crystal & symmetry & functional & formation energy per atom [eV per atom] \\
\hline
CoCeRbO$_4$ & P2$_1$/m, no. 11 & r2SCAN+U & -2.28 \\